Calculated properties

## PtAg2 (space group P2/m)
HSE06 results
D(E) averaged from about 0.4 eV below to about 0.4 eV above E$_{F}$: 0.293 states/eV per atom

## In$_{3}$Pt$_{2}$ (space group P-3m1)
r²SCAN+SOC results
D(E) averaged from about 0.4 eV below to about 0.4 eV above E$_{F}$: 0.217 states/eV per atom

## Si$_{4}$TaTi (space group F222), neutral vacancy on the Ti sublattice (V$_{\mathrm{Ti}}$), supercell of 36 atoms
vdW-DF2 results
D(E) averaged from about 0.4 eV below to about 0.4 eV above E$_{F}$: 0.312 states/eV per atom

## Co$_{6}$MgP$_{4}$ (space group P-6m2)
LDA results
D(E) averaged from about 0.4 eV below to about 0.4 eV above E$_{F}$: 0.554 states/eV per atom

## Fe$_{3}$Mn$_{4}$Ni$_{5}$ (space group Cm), Al substituting for Ni (Al$_{\mathrm{Ni}}$) (site 5 of 5), 1 of 15 replaced
r²SCAN+rVV10 results
remark: not the ground state
D(E) averaged from about 0.4 eV below to about 0.4 eV above E$_{F}$: 0.689 states/eV per atom
spin polarisation in the vicinity of the Fermi level: -52.69 %
net μ$_{spin}$ per cell: 78.92 μB
maximum spin magnetic moment on a single atom: 3.700 μB

## Mg$_{3}$Sr$_{4}$ (space group Cmmm), Cu substituting for Mg (Cu$_{\mathrm{Mg}}$), 1 of 12 replaced
PBEsol results
D(E) averaged from about 0.4 eV below to about 0.4 eV above E$_{F}$: 1.045 states/eV per atom

## cubic MgO$_{4}$Ti$_{2}$, uniaxially strained by +2% along [001]
HSE06 results
D(E) averaged from about 0.4 eV below to about 0.4 eV above E$_{F}$: 0.338 states/eV per atom
strain-induced change in total energy: 1.876 meV/atom
longitudinal stress in uniaxial tension (+) or compression (−): 2.893 GPa

## Ge$_{5}$Se$_{6}$ (space group C2/m)
HSE06 results
D(E) averaged from about 0.4 eV below to about 0.4 eV above E$_{F}$: 0.360 states/eV per atom

## S$_{2}$Sc$_{5}$Se$_{2}$Si (space group C2/m)
LDA results
D(E) averaged from about 0.4 eV below to about 0.4 eV above E$_{F}$: 0.421 states/eV per atom
mixing energy relative to Sc$_{5}$SiSe$_{4}$ and Sc$_{5}$SiS$_{4}$ in the I4/m structure: 10.59 meV/atom

## half-Heusler BiNiZr, Fe substituting for Ni (Fe$_{\mathrm{Ni}}$), 1 of 8 replaced
WC results
D(E) averaged from about 0.4 eV below to about 0.4 eV above E$_{F}$: 0.599 states/eV per atom

## Sn5Ge4Si (space group Cm), neutral Sn vacancy (site 5 of 5), 30-atom cell
PBEsol results
D(E) averaged from about 0.4 eV below to about 0.4 eV above E$_{F}$: 0.316 states/eV per atom

## C$_{3}$Nb$_{2}$Ta$_{2}$ (space group R3m), superlattice with a 4 + 4 repeat
r²SCAN+SOC results
D(E) averaged from about 0.4 eV below to about 0.4 eV above E$_{F}$: 0.276 states/eV per atom

## Cu$_{4}$Ge$_{4}$Y$_{3}$ (space group Immm), uniaxially strained by +3% along [001]
r²SCAN+SOC results
remark: doubtful: the average over energy may be far from the value at the Fermi level itself, and can even change the other way
D(E) averaged from about 0.4 eV below to about 0.4 eV above E$_{F}$: 0.208 states/eV per atom

## Au$_{5}$In$_{6}$Sb$_{4}$ (space group P1)
r²SCAN results
D(E) averaged from about 0.4 eV below to about 0.4 eV above E$_{F}$: 0.359 states/eV per atom

## PuSi2 (space group Cmmm)
r²SCAN results
D(E) averaged from about 0.4 eV below to about 0.4 eV above E$_{F}$: 0.955 states/eV per atom
maximum spin magnetic moment on a single atom: 5.132 μB

## C$_{6}$Hf$_{5}$V (space group C2/m)
LAK results
D(E) averaged from about 0.4 eV below to about 0.4 eV above E$_{F}$: 0.244 states/eV per atom